DFT results

According to r2SCAN meta-GGA, monoclinic InZnCuSe3 (Cm, monoclinic) has a density of 5.554 g/cm³, a mean distance to the nearest neighbour of 2.448 Å, a lattice constant a of 13.51 Å, a lattice constant b of 4.090 Å, a lattice constant c of 5.745 Å and a β of the conventional cell of 115.1 °.

According to r2SCAN meta-GGA, the (001) face of orthorhombic Zr2CuLaN4 (Cmcm, orthorhombic) (terminated by half a layer of LaCuN, with N beneath, from the bulk band edges) has a surface ionization energy of 3.07 eV.

According to r2SCAN meta-GGA, trigonal IrScBaO6 (P312, trigonal) has a bulk modulus of 84 GPa.

At the a dielectric-dependent hybrid+SOC level, the La0.5Bi0.5Al0.5Sc0.5O3/SrTi0.5Zr0.5O3 heterojunction on SrTi0.5Zr0.5O3(001) (remark: this method failed a lab check: barrier for electrons) shows an electron barrier from the first layer into the second of 0.004 eV.

At the r2SCAN meta-GGA level, YHfCo4 (F-43m) shows a field gradient Vzz (Y) of 0.00 ×10²¹ V/m², a field gradient Vzz (Hf) of 0.00 ×10²¹ V/m², a field gradient Vzz (Co) of -4.54 ×10²¹ V/m², a field gradient's asymmetry (Co) of 0.00, a quadrupole coupling size (Co) of 46.1 MHz and a highest NQR line (Co) of 9.88 MHz.

At the r2SCAN meta-GGA level, Ba3HfSn2O9 (P-3m1) (at 300 K) shows a frequency below which heat is carried (50%) of 68 cm-1 and a frequency below which heat is carried (90%) of 259 cm-1.

At the r2SCAN meta-GGA level, La3Pt2Sn4 (C2/m) shows a permittivity at 633 nm (ε1) of 3.1 and a permittivity at 633 nm (ε2) of 19.

At the r2SCAN+rVV10 level, the Mössbauer hyperfine parameters of 155Gd in orthorhombic AuGdBaTe3 (Cmcm, orthorhombic) shows an isomer shift against a source in SmPd3 (Gd) of 0.60 mm/s, a quadrupole coupling (Gd) of -1.89 mm/s, a field gradient Vzz (Gd) of -4.29 ×10²¹ V/m² and a field gradient's asymmetry (Gd) of 0.92.

According to r2SCAN with HSE06's shift, a-IGO (In:Ga = 80:20) (remark: a learned potential made the glass) has a refractive index at 633 nm of 2.103.

According to rev-vdW-DF2, Ru3Ni3Ge2Si2 (Cm) (+1% biaxial strain in the (010) plane) has a density of states within about 0.2 eV of the Fermi level of 0.722 states/eV per atom.

According to r2SCAN+rVV10, monoclinic Ra4SbBr4 (C2/m, monoclinic) has an interband ε2 (3 eV) of 2.9 and an interband ε2 (5 eV) of 2.5.

At the r2SCAN meta-GGA level, rhombohedral InNi8Mg3 (R3m, rhombohedral) shows a volume of 13.0 Å³ per atom.

At the r2SCAN with HSE06 band edges level, a missing Ga atom (V_Ga) in rhombohedral lanthanum gallate (R-3c, rhombohedral) (under the most favorable growth conditions for the defect) (remark: further charges may be stable) shows a formation energy with Fermi level in mid gap of 0.83 eV.

At the r2SCAN with HSE06 band edges level, antisite Zn on the Y sublattice (Zn_Y) in orthorhombic ZnY2S4 (Pnma, orthorhombic) (on the 4a site, fractional coordinates 0, 0, 0) shows an emission width at 300 K (electron capture at charge 0) of 0.43 eV.

At the r2SCAN meta-GGA level, hexagonal Hf3GeN2 (P63/mmc, hexagonal) shows a rms displacement along one axis at 298 K (Hf) of 0.058 Å, a rms displacement along one axis at 298 K (Ge) of 0.096 Å and a rms displacement along one axis at 298 K (N) of 0.064 Å.

According to WC, orthorhombic AlPt4Ti (Cmmm, orthorhombic) (+3% (001) biaxial strain) has a density of states within about 0.2 eV of the Fermi level of 0.426 states/eV per atom.

According to MS1, a Pb substitutional on Sn (Pb_Sn) in monoclinic Sn2Cd2PSb3 (C2, monoclinic) (on 1 of 8 sublattice sites) has a computed gap between filled and empty levels of 0.000 eV.

According to optB88-vdW, tetragonal HgIr3V2 (P4/mmm, tetragonal) has a density of states within about 0.2 eV of the Fermi level of 0.969 states/eV per atom.

According to r2SCAN+rVV10, monoclinic SmPmK2Se4 (P2/m, monoclinic) has an electron density of states mass of 1.2 m_e, an effective density of conduction states at 300 K of 3.4e+19 per cm³, a distance to the next conduction band of 0.01 eV, a hole mass of 0.74 m_e, a hole density of states mass of 1.4 m_e and an effective density of valence states at 300 K of 4e+19 per cm³.

According to r2SCAN meta-GGA, ThSi2-type YSi2 (I41/amd) (+3% uniaxial strain along [100], other dimensions held) has a lowest optical phonon at the zone centre (negative if imaginary) of 97.46 cm⁻¹.

At the r2SCAN and r2SCAN+rVV10 level, orthorhombic CuBiS2 (Pnma, orthorhombic) shows a static dielectric constant of 24.0.

According to r2SCAN meta-GGA, trigonal GaInMgF6 (P312, trigonal) has an electrons per atom (filled shells, Ga 4p) of 0.6, a band centre from the valence band top (filled shells, Ga 4p) of -5.57 eV, an electrons per atom (filled shells, F 2p) of 5.6 and a band centre from the valence band top (filled shells, F 2p) of -4.29 eV.

According to r2SCAN+U, triclinic AlFeMg2KSi3O12 (P1, triclinic) has a Neel temperature of 4.0 K, a mean field temperature of 12 K, a Curie Weiss temperature of -14 K, a magnon bandwidth of 1.7 meV, a fastest magnon speed of 1.2 km/s and a slowest magnon speed of 0.07 km/s.

At the PBEsol+DMFT at 600 K with a fixed double counting level, hexagonal SnCoHf (P-62m, hexagonal) (double counting: fixed, bands: pbesol, kelvin: 600) shows a magnetic ions' share of the states at the poorer edge of the gap by DMFT, taken as 0 if there is no gap or a wide band sets it of 0.00 %.